Simulation summary

Crystal, Space group, Case, Functional, Surface electron affinity (EA) [eV]
niobium dioxide (NbO2), P21/c, "(010) slab, O-terminated, with O and Nb beneath, from the bulk band edges", HSE06, 4.41
In2SiF6, Fmmm, "(010) slab, terminated by 2 F, with In2SiF2 beneath, from the bulk band edges", r2SCAN+rVV10, 3.79
CsRbAu2, Amm2, "(110) slab, 12.1 Å thick layer", HSEsol+SOC, 2.18
CdZnS2, I-42d, "(110) slab, S-terminated, with CdZn beneath, from the bulk band edges", r2SCAN, 4.31
C7H8BNO2, P212121, "(011) slab, terminated by H (out of CH2), with 2 H (out of CH3O), CH, CH, CHO (out of CH3O), 2 H, HO, C, C, CH (out of CH2) and CHB beneath, from the bulk band edges", r2SCAN+rVV10, 2.31
Ca6FeN5, P63/mcm, "(10-12) slab, Ca-terminated, with N, Ca, N, Ca and Fe beneath, from the bulk band edges", HSE06, 0.96
Ag2GaBS4, I-4, "(101) slab, Ag-terminated, with S beneath, from the bulk band edges", r2SCAN, 3.42
barium tetragermanate (BaGe4O9), P321, "(10-11) slab, terminated by half a layer of O, with Ge beneath, from the bulk band edges", HSE06, 3.55
Sr5(AsO4)3F, P63/m, "(0001) surface, ending in half a plane of Sr over 3 O, from the bulk band edges", r2SCAN, 1.22
NiSi64, P-43m, "(111) slab, Ni-terminated, with 16 Si beneath, from the bulk band edges", HSE06, 4.29
Ba2WO5, Pnma, "(101) surface, ending in 2 O over Ba, from the bulk band edges", r2SCAN, 1.66
InAl3As3Sb, Cm, "(010) slab, 10.4 Å thick layer", r2SCAN+D3(BJ), 4.27
Ga4BP5, R3m, "(11-20) surface, 7.4 Å film", HISS, 4.04
ilmenite-type manganese metastannate, R-3, "(01-12) slab, O-terminated, with O and Mn beneath, from the bulk band edges", r2SCAN+U, 3.94
Hg-1212 (Hg1212), -, "(001) slab, Hg-terminated, with O beneath, from the bulk band edges", HSE06, 3.52
cubic Zn2Ti3O8, -, "(210) slab, O-terminated, with Zn and TiO3 beneath, from the bulk band edges", HSE06, 4.01